Simulation summary

When Hf₂SiO (space group #194) (under biaxial strain of +1.5% in the (0001) plane, other dimensions fixed) is calculated with PET-OMat-S (machine-learned potential), the lowest optical-branch frequency at the BZ center (negative for an imaginary mode) is 51.17 1/cm.
When KNaS3 (space group Cmc21) is calculated with r²SCAN+rVV10, the E_above_hull is 13 meV atom⁻¹, the cohesion energy is 3.15 eV/atom and the mass density is 2.13 g/cm³.
When IrAl (space group P213) is calculated with BEEF-vdW, the mean atomic volume is 14.4 Å³ per atom.
When MnGa₂Al₆ (space group #189) ([0001] axis strained uniaxially by -1%) is calculated with DFT-HSE06, the electronic density of states near the Fermi level (within about 0.2 eV) is 0.216 states/eV per atom, the strain energy E_s is 0.692 meV atom⁻¹ and the longitudinal stress in uniaxial tension (+) or compression (−) is -1.434 GPa.
When V₂RhGa (space group #139) is calculated with DFT-r2SCAN, the a-axis lattice constant is 4.128 Å, the lattice constant c is 12.59 Å, the mass density is 8.499 g/cm³, the average distance from each atom to its closest neighbor is 2.553 Å and the shortest nearest-neighbor distance is 2.552 Å.
When Ba₃AgSi₂O₈ (space group #12) is calculated with DFT-r2SCAN, the electric field gradient V_zz at Ag is 12.6 ×10²¹ V/m², the quadrupole asymmetry parameter for silver is 0.19, the electric field gradient V_zz at Si is -2.37 ×10²¹ V/m² and the quadrupole asymmetry parameter for silicon is 0.73.
We ran r²SCAN+U+rVV10 on CsWBr₆ (space group #160) and found that its E_VBM − E_VBM(opposite spin) is 0.22 eV and its energy of the other spin channel's band edge above the conduction band minimum is 0.69 eV.
We ran r²SCAN+rVV10 on Ni₃Sn₄(001)/InGaP₂(001) [zincblende (100)] and found that its shortest interatomic distance across the interface is 2.32 Å and its interfacial dipole shift is -0.0913 eV.
When Pm-3m FeNi3(100) on R-3c AlF3(01-12) is calculated with r²SCAN+rVV10 (remark: this method failed a lab check: work of separation), the separation work is 0.55 J/m2.
When NiPtGeO₆ (space group #163) is calculated with DFT-HSE06, the theoretical energy band gap is 0.00 eV.
When the (210) surface of rock-salt PbTe (space group Fm-3m) (ending in half a plane of PbTe over PbTe, from the bulk band edges) is calculated with r²SCAN+rVV10, the valence band maximum below the vacuum level is 4.78 eV. Measurements on PbTe (Fm-3m) find a surface ionisation energy of 5 eV (photoemission threshold).
We ran r²SCAN+rVV10 on K₃CeU₃S₈ (space group #166) and found that its spin polarisation of the current is 100 %.